formula  space group  functional  result
SnSi  Imm2  PET-OMat-S (machine-learned potential)  volume of the unit cell 444.4 Å³; number of formula units Z 8
NdVO4  I41/amd  vdW-DF-cx  volume of the unit cell 346.3 Å³; number of formula units Z 4
HfNbN2  P2/m  PET-MAD-S 1.6 (machine-learned potential)  volume of the unit cell (4 atoms) 44.88 Å³
Nb$_3$Se$_2$  I4/mmm, no. 139  optB86b-vdW  volume of the unit cell 194.6 Å³; number of atoms in the cell 10
Ga$_3$PAs$_2$  Pmn2$_1$, no. 31  PET-MAD-S 1.6+D3(BJ) (machine-learned potential)  volume of the unit cell (Z = 2) 258.7 Å³; volume per atom 21.56 Å³
Mg$_2$TeS  P3m1, no. 156  r2SCAN+rVV10  volume of the unit cell (4 atoms) 110.2 Å³; volume per atom 27.54 Å³
Sb2S2Se  Immm  MS-B86bl  volume of the unit cell 276.0 Å³; number of atoms in the cell 10
RbNaCaLu$_4$O$_8$  P2$_1$/m, no. 11  r2SCAN  volume of the unit cell 473.1 Å³; number of atoms in the cell 30
rocksalt lithium chloride  Fm-3m, no. 225  PBE+D3(BJ)  volume of the unit cell (8 atoms) 127.7 Å³
BaZn  Pm-3m, no. 221  r2SCAN  volume of the unit cell 67.90 Å³; number of atoms in the cell 2; volume per atom 33.95 Å³
MnBeB$_3$  Cm, no. 8  r2SCAN  volume of the unit cell 75.90 Å³; number of atoms in the cell 10
Nb$_3$Fe$_2$Pd  Fd-3m, no. 227  r2SCAN  volume of the unit cell 1513 Å³; number of formula units Z 16; volume per atom 15.76 Å³